Calculated properties

Task: estimate the DFT (r2SCAN) result for neutral H at an interstitial site in Ac1 Cl4 K1 (#123) (24-atom simulation cell).
Answer: cell spin magnetic moment 1 Bohr magnetons

Q: What does optB88-vdW give for Sc substituting for Ti in TiAuAl (F-43m) (1 in 8) (remark: doubtful)?
A: The cell spin magnetic moment is 0.001 Bohr magnetons and the maximum local spin moment is 0.000 Bohr magnetons.

Task: estimate the DFT (PBEsol) result for Ru substituting for Zr in monoclinic zirconium(IV) oxide (#14) (substitution level 1/8).
Answer: cell spin magnetic moment 2 Bohr magnetons and maximum local spin moment 1.170 Bohr magnetons

Task: estimate the DFT (PBEsol) result for Ir substituting for Co (next to 4 Co and 8 Pt) in FeCo3Pt4 (I4/mmm) (1 in 12) (remark: doubtful).
Answer: cell spin magnetic moment 37.87 Bohr magnetons

Task: estimate the GAM result for Hf substituting for Cu in chalcopyrite copper indium disulfide (#122) (substitution level 1/8).
Answer: cell spin magnetic moment 0.909 Bohr magnetons and maximum local spin moment 0.385 Bohr magnetons

Q: What does BLYP give for Sb substituting for Ni (site 2 of 2) in α-nickel(II) molybdate (substitution level 1/4)?
A: The cell spin magnetic moment is 5 Bohr magnetons and the maximum local spin moment is 1.497 Bohr magnetons.

Task: estimate the DFT-LDA result for a neutral Sc monovacancy (site 2 of 4) in Ga1 N8 Sc7 (#12) (32-atom simulation cell) (remark: doubtful).
Answer: cell spin magnetic moment 0.413 Bohr magnetons and maximum local spin moment 0.128 Bohr magnetons

Q: What does DFT-LDA give for a neutral H interstitial in BPSe4 (I-4) (30-atom cell)?
A: The cell spin magnetic moment is 0.990 Bohr magnetons and the maximum local spin moment is 0.244 Bohr magnetons.

Q: What does AM05 give for Y substituting for Ca in RbCaH3 (Pm-3m) (25% Y) (remark: doubtful: the moment doesn't fit the electron count, so bands are partly filled on this k-mesh)?
A: The cell spin magnetic moment is 0.726 Bohr magnetons and the maximum local spin moment is 0.251 Bohr magnetons.

Q: What does DFT-LDA give for a neutral P vacancy (site 2 of 5) in In7GaP5As3 (P3m1) (48-atom cell) (remark: doubtful)?
A: The cell spin magnetic moment is 0.000 Bohr magnetons and the maximum local spin moment is 0.000 Bohr magnetons.

Q: What does mBEEF give for Pb substituting for Na in Br4 In1 K2 Na1 (#10) (substitution level 1/4)?
A: The cell spin magnetic moment is 0.998 Bohr magnetons and the maximum local spin moment is 0.323 Bohr magnetons.

Q: What does OFR2 give for C substituting for N (site 1 of 4) in Ga3 In4 N7 (#119) (7.14% C substitution) (remark: doubtful)?
A: The cell spin magnetic moment is 0.248 Bohr magnetons and the maximum local spin moment is 0.088 Bohr magnetons.

Q: What does r2SCAN+rVV10 give for a neutral Pd monovacancy in Mn1 O6 Pd2 (#162) (27-atom simulation cell)?
A: The cell spin magnetic moment is 5 Bohr magnetons and the maximum local spin moment is 2.198 Bohr magnetons.

Task: estimate the r2SCAN+rVV10 result for a neutral Mg monovacancy in Ca1 Mg2 S3 (#71) (30-atom simulation cell) (remark: doubtful: the moment doesn't fit the electron count, so bands are partly filled on this k-mesh).
Answer: cell spin magnetic moment 1.482 Bohr magnetons and maximum local spin moment 0.234 Bohr magnetons

Task: estimate the DFT (r2SCAN) result for a neutral Bi monovacancy (site 2 of 2) in Bi2 Cu1 Fe1 O6 (#146) (40-atom simulation cell) (remark: not the ground state).
Answer: cell spin magnetic moment 15 Bohr magnetons and maximum local spin moment 2.533 Bohr magnetons

Task: estimate the DFT (PBEsol) result for Hf substituting for Y in lithium yttrium tetrafluoride (#88) (substitution level 1/4).
Answer: cell spin magnetic moment 1 Bohr magnetons and maximum local spin moment 0.447 Bohr magnetons

Q: What does WC give for neutral Li at an interstitial site in hexagonal LaH₃O₃ (28-atom simulation cell)?
A: The cell spin magnetic moment is 0.999 Bohr magnetons and the maximum local spin moment is 0.086 Bohr magnetons.

Task: estimate the BLYP result for Sc substituting for Sn in ilmenite cadmium metastannate (substitution level 1/8).
Answer: cell spin magnetic moment 1 Bohr magnetons and maximum local spin moment 0.105 Bohr magnetons

Q: What does vdW-DF-cx give for Ni substituting for Co in a sheet of Au1 Co1 F6 (substitution level 1/4)?
A: The cell spin magnetic moment is 13 Bohr magnetons and the maximum local spin moment is 2.924 Bohr magnetons.

Q: What does DFT (r2SCAN) give for Ce substituting for La in Ba1 La2 S5 Zn1 (#140) (substitution level 1/8)?
A: The cell spin magnetic moment is 1 Bohr magnetons and the maximum local spin moment is 0.994 Bohr magnetons.

Q: What does DFT-LDA give for P substituting for S (next to 2 S) in Na1 S3 Tl1 (#8) (substitution level 1/18)?
A: The cell spin magnetic moment is 1 Bohr magnetons and the maximum local spin moment is 0.495 Bohr magnetons.

Task: estimate the AM05 result for Pt substituting for Zn in B3 zinc monoxide (substitution level 1/16) (remark: doubtful).
Answer: cell spin magnetic moment 2.031 Bohr magnetons

Q: What does r2SCAN+D3(BJ)-ATM give for P substituting for O (site 2 of 2) in orthorhombic strontium zirconium trioxide (#62) (4.17% P substitution)?
A: The cell spin magnetic moment is 1 Bohr magnetons and the maximum local spin moment is 0.486 Bohr magnetons.

Q: What does DFT (r2SCAN) give for a neutral native Cs interstitial in Cs2 F5 Mo1 (#123) (32-atom simulation cell) (remark: doubtful)?
A: The cell spin magnetic moment is 0.095 Bohr magnetons and the maximum local spin moment is 2.383 Bohr magnetons.

Task: estimate the DFT-LDA result for P substituting for S in F5 K1 N2 O2 S1 (#11) (substitution level 1/4).
Answer: cell spin magnetic moment 1 Bohr magnetons and maximum local spin moment 0.532 Bohr magnetons

Task: estimate the DFT (r2SCAN) result for S substituting for O (site 1 of 2) in Mo1 O6 Sn2 (#136) (substitution level 1/24).
Answer: cell spin magnetic moment 8 Bohr magnetons and maximum local spin moment 1.355 Bohr magnetons

Task: estimate the DFT (r2SCAN) result for a neutral Ag monovacancy in Ag1 I1 Mg2 O6 (#146) (40-atom simulation cell).
Answer: cell spin magnetic moment 1 Bohr magnetons and maximum local spin moment 0.164 Bohr magnetons

Q: What does TASK give for Bi substituting for Sn in La2 O5 Sn1 (#55) (substitution level 1/4)?
A: The cell spin magnetic moment is 1 Bohr magnetons and the maximum local spin moment is 0.158 Bohr magnetons.

Task: estimate the DFT (r2SCAN) result for a neutral Ti monovacancy (6-fold site) in Al1 Ba1 O6 Ti2 (#8) (30-atom simulation cell).
Answer: cell spin magnetic moment 1 Bohr magnetons

Q: What does MS1 give for Au substituting for W in strontium tungsten oxide (#15) (substitution level 1/4)?
A: The cell spin magnetic moment is 3.001 Bohr magnetons and the maximum local spin moment is 0.629 Bohr magnetons.

Task: estimate the OFR2 result for Ge substituting for S in zinc-blende CdS (F-43m) (1 in 16).
Answer: cell spin magnetic moment 2 Bohr magnetons and maximum local spin moment 0.464 Bohr magnetons

Task: estimate the DFT (PBEsol) result for neutral antisite Pt on the Mg sublattice in Mg2 Ni1 Pt9 (#123) (48-atom simulation cell) (remark: doubtful).
Answer: cell spin magnetic moment 0.185 Bohr magnetons